With AM05, we obtain for Ca₃AlO in #221 (uniaxially strained by -1% along [110]) (remark: doubtful: the k-mesh, or the interpolation on it, may be too coarse) an E(ε) − E(0) of 0.729 meV per atom and a uniaxial stress (tension positive) of -0.926 GPa. Calculations on AgCNS in #160 (+1.5% axial strain along [1-100] at fixed cross-section) with DFT-LDA yield an E(ε) − E(0) of 0.281 meV per atom and a uniaxial stress (tension positive) of 0.547 GPa. Calculations on MgSe in #136 ((100) plane strained biaxially by -0.8%) with DFT (PBEsol) yield an E(ε) − E(0) of 0.143 meV per atom and a half-trace of the in-plane stress tensor (compression negative) of -0.130 GPa. With Tersoff (force field), we obtain for ordered Ge₀.₂₅Si₀.₇₅ in #51 (uniaxially strained by +1% along [100]) an E(ε) − E(0) of 0.889 meV per atom and a uniaxial stress (tension positive) of 1.393 GPa. With DFT (r2SCAN), we obtain for zinc-blende BeSe in #216 (under +3% shear between [001] and [110]) an E(ε) − E(0) of 3.398 meV per atom and a shear stress of 2.103 GPa. Calculations on BeZnSeTe in Pmm2 (+3.6% uniaxial strain along [001]) with DFT (PBEsol) yield an E(ε) − E(0) of 5.678 meV per atom and a uniaxial stress (tension positive) of 2.388 GPa. With r2SCAN+rVV10, we obtain for Mo in Im-3m (+2.4% uniaxial strain along [001]) (remark: doubtful) an E(ε) − E(0) of 11.81 meV per atom. Calculations on UCo₂Ni₂Sn in #44 (+3.6% biaxial strain in (100), no Poisson relaxation) with PET-OMat-S (machine-learned potential) yield an E(ε) − E(0) of 36.74 meV per atom and a half-trace of the in-plane stress tensor (compression negative) of 10.49 GPa. Calculations on rock-salt SrO ((001) plane strained biaxially by +1.6%) with rigid-ion Morse (force field) yield an E(ε) − E(0) of 4.812 meV per atom and a half-trace of the in-plane stress tensor (compression negative) of 2.701 GPa. With DFT (r2SCAN), we obtain for Ir₇RhNi₂ in #156 (uniaxially strained by +1.5% along [0001]) an E(ε) − E(0) of 3.657 meV per atom and a uniaxial stress (tension positive) of 5.672 GPa. Calculations on C₄H₆Cl₁₀Ge₄ in #2 (+1% axial strain along [010] at fixed cross-section) with r2SCAN+D3(BJ) yield an E(ε) − E(0) of 0.052 meV per atom and a uniaxial stress (tension positive) of 0.131 GPa. Calculations on Cs₂HfBr₅I in #107 ((110) plane strained biaxially by +1%) with MACE-MPA-0+D3(BJ) (machine-learned potential) yield an E(ε) − E(0) of 0.571 meV per atom and a half-trace of the in-plane stress tensor (compression negative) of 0.234 GPa. With DFT (r2SCAN), we obtain for CdHgS2 in I-42d (+0.5% biaxial strain in the (100) plane) an E(ε) − E(0) of 0.170 meV per atom and a half-trace of the in-plane stress tensor (compression negative) of 0.210 GPa. Calculations on ordered Sn₀.₄₃₇₅Ge₀.₄₃₇₅Si₀.₁₂₅ in #156 ((10-10) plane strained biaxially by -3%) with DFT (r2SCAN) yield an E(ε) − E(0) of 21.81 meV per atom and a half-trace of the in-plane stress tensor (compression negative) of -4.308 GPa. Calculations on PbSn₅Se₆ in #12 (under +2.4% shear between [001] and [010]) with HISS yield an E(ε) − E(0) of 1.614 meV per atom and a shear stress of 0.808 GPa. Calculations on MgPb₃S₃Se in #160 (+4.5% biaxial strain in (0001), no Poisson relaxation) with AM05 yield an E(ε) − E(0) of 35.41 meV per atom and a half-trace of the in-plane stress tensor (compression negative) of 4.827 GPa. With PET-OMat-S (machine-learned potential), we obtain for NbCo₂ in #194 ((10-10) plane strained biaxially by -3%) an E(ε) − E(0) of 29.30 meV per atom and a half-trace of the in-plane stress tensor (compression negative) of -13.12 GPa. With EAM (force field), we obtain for D019 WCo₃ in #194 (uniaxially strained by -1% along [0001]) an E(ε) − E(0) of 1.141 meV per atom and a uniaxial stress (tension positive) of -3.038 GPa. Calculations on ordered InAs₀.₂₅Sb₀.₇₅ in #25 ((001) plane strained biaxially by -2%) with DFT (PBEsol) yield an E(ε) − E(0) of 5.288 meV per atom and a half-trace of the in-plane stress tensor (compression negative) of -1.313 GPa. With PET-MAD-S 1.6 (machine-learned potential), we obtain for Ra₂LaMoO₆ in #225 ((001) plane strained biaxially by -1%) an E(ε) − E(0) of 6.691 meV per atom and a half-trace of the in-plane stress tensor (compression negative) of -2.970 GPa. With PBE0, we obtain for ordered Si₀.₅Ge₀.₂₅Sn₀.₂₅ in #42 (+1.5% axial strain along [001] at fixed cross-section) (remark: doubtful: the k-mesh, or the interpolation on it, may be too coarse) an E(ε) − E(0) of 2.280 meV per atom and a uniaxial stress (tension positive) of 2.148 GPa. Calculations on C₁₀H₁₂N₂O₈S₂ in #2 ((001) plane strained biaxially by -1%) with rVV10 yield an E(ε) − E(0) of 0.110 meV per atom and a half-trace of the in-plane stress tensor (compression negative) of -0.193 GPa. Calculations on PtRhCo₈ in #83 ((001) plane strained biaxially by +3%) with DFT (PBEsol) (remark: doubtful) yield an E(ε) − E(0) of 14.61 meV per atom. Calculations on NbVO₅ in #31 ((001) plane strained biaxially by +0.8%) with DFT (r2SCAN) yield an E(ε) − E(0) of 0.862 meV per atom and a half-trace of the in-plane stress tensor (compression negative) of 1.295 GPa.